According to DFT (r2SCAN), Pt3Ga2GeSi3 in Pmmn has a net moment of 0.00 μB/atom. At the DFT (r2SCAN) level, orthorhombic Mg₄AgGa₂ in Cmmm, orthorhombic shows a volume of 20.0 Å³/atom. At the DFT (r2SCAN) level, the 99Ru Mössbauer parameters of orthorhombic Sc₆Ru₅Ga in Immm, orthorhombic shows a mean isomer shift against Ru metal of -0.11 mm/s. According to DFT (PBEsol), rhombohedral ordered CrTa₀.₅Nb₀.₅C₂ in R3m, rhombohedral (R3m-ordered, unlike-pair fraction 30%) has a computed band gap of 0.00 eV. According to MACE-MPA-0 (machine-learned potential), monoclinic Li₂YAsO₄ in P2/m, monoclinic has a volume of 11.7 Å³/atom. According to DFT (r2SCAN), orthorhombic ordered Ba₂Sb₀.₂₅As₀.₇₅ in Amm2, orthorhombic has a mean distance from Sb to its 9 nearest neighbours of 3.636 Å. According to hybrid DFT (HSE06), tetragonal AgHfSbSe₄ in P4₁22, tetragonal has a volume of 26.8 Å³/atom. At the r2SCAN+U level, monoclinic Ba₂CaCuMo₂F₁₄ in C2/c, monoclinic shows an electron density of states mass of 19 m_e, an effective density of conduction states at 300 K of 2e+21 per cm³, a distance to the next conduction band of its spin of 0.00 eV, a distance to the conduction bottom of the other spin of 3.53 eV, a hole density of states mass of 18 m_e and an effective density of valence states at 300 K of 2e+21 per cm³. At the hybrid DFT (HSE06) level, Pr_Sn in monoclinic SnPO₃F in P2₁/c, monoclinic (remark: further charges may be stable; 4f levels left out) shows a transition level above valence band (+1/-1) of 3.75 eV and a transition level below conduction band (+1/-1) of 0.71 eV. At the r2SCAN with HSE06 band edges level, Taᵢ in tetragonal LuTaO₄ in I4₁/a, tetragonal (at the allowed chemical potentials that minimize its formation energy) (remark: further charges may be stable; From another starting structure this defect rearranged the whole cell, so a lower form exists, its energies are upper limits, and its levels may be wrong) shows a formation energy with Fermi level at valence band top (charge +5) of -14.28 eV, a formation energy with Fermi level at valence band top (charge +4) of -10.52 eV, a formation energy with Fermi level at valence band top (charge +3) of -7.09 eV, a formation energy with Fermi level at valence band top (charge +2) of -3.18 eV and a formation energy with Fermi level at valence band top (charge 0) of 5.46 eV. At the r2SCAN+rVV10 level, hexagonal Y₆IrBi₂ in P-62m, hexagonal shows a magnetisation of 0.15 T and a spin polarisation at Fermi level of 22 %. At the hybrid DFT (HSE06) level, a disordered solid solution of LaPd₀.₅Y₀.₅O₃ in Pnma, orthorhombic shows a computed band gap of 1.41 eV. At the r2SCAN+rVV10 with HSE06 band edges level, Immm LiC(011) deposited on Pm-3m BaSnO₃(100), lattice match 2 shows a valence offset (film less substrate) of 0.105 eV and a conduction offset (film less substrate) of 2.16 eV. According to DFT (r2SCAN), monoclinic Na₂YPuO₄ in P2/m, monoclinic has a net moment of 0.00 μB/atom. According to GFN1-xTB (tight binding), tetragonal PbSe₂ in I4/mcm, tetragonal has a lowest optical phonon at the zone centre (negative if imaginary) of 34.79 cm⁻¹. At the HSE06+D3 level, BaAl2Te4 in Cccm shows a computed least direct gap of 2.36 eV and a density of 5.04 g/cm³.